[r2SCAN+U] rhombohedral ZnMn3O7 (zinc manganese oxide) [R-3]: B/G = 2.24, vl = 6.16 km/s, vt = 3.26 km/s, average sound speed v_avg = 3.64 km/s, θD = 493 K, minimal lattice thermal conductivity (k_min) = 1.5 W m-1 K-1
[r²SCAN] orthorhombic Li3FeN2 (lithium iron nitride) [Ibam]: B/G = 1.24, vl = 7.84 km/s, vt = 4.89 km/s, average sound speed v_avg = 5.39 km/s, θD = 766 K, minimal lattice thermal conductivity (k_min) = 2.2 W m-1 K-1
[r²SCAN] Ca2Pt3Si [P63/mmc] (remark: metallic, and in good metals electrons carry most of the heat): B/G = 2.16, vl = 4.51 km/s, vt = 2.41 km/s, average sound speed v_avg = 2.69 km/s, θD = 306 K, minimal lattice thermal conductivity (k_min) = 0.76 W m-1 K-1
[r²SCAN] orthorhombic Zr-Pt-Zn compound Zr6PtZn5 [Immm] (remark: metallic, and in good metals electrons carry most of the heat): B/G = 3.39, vl = 4.59 km/s, vt = 2.11 km/s, average sound speed v_avg = 2.38 km/s, θD = 268 K, minimal lattice thermal conductivity (k_min) = 0.70 W m-1 K-1
[r²SCAN] tetragonal ordered ScIn0.2Al0.8 [P4/mmm] (remark: metallic, and in good metals electrons carry most of the heat): B/G = 1.97, vl = 5.96 km/s, vt = 3.28 km/s, average sound speed v_avg = 3.66 km/s, θD = 402 K, minimal lattice thermal conductivity (k_min) = 0.95 W m-1 K-1
[r²SCAN] orthorhombic Cu-Al compound Cu5Al3 [Cmmm] (remark: metallic, and in good metals electrons carry most of the heat): B/G = 2.73, vl = 5.68 km/s, vt = 2.82 km/s, average sound speed v_avg = 3.16 km/s, θD = 406 K, minimal lattice thermal conductivity (k_min) = 1.2 W m-1 K-1
[r2SCAN+rVV10] triclinic (C6H6O2)(C10H2N4) [P-1]: B/G = 3.27, vl = 3.61 km/s, vt = 1.68 km/s, average sound speed v_avg = 1.89 km/s, θD = 256 K, minimal lattice thermal conductivity (k_min) = 0.80 W m-1 K-1
[r²SCAN] orthorhombic BaGaO(BO3) [Pccn]: B/G = 3.19, vl = 4.75 km/s, vt = 2.23 km/s, average sound speed v_avg = 2.51 km/s, θD = 299 K, minimal lattice thermal conductivity (k_min) = 0.82 W m-1 K-1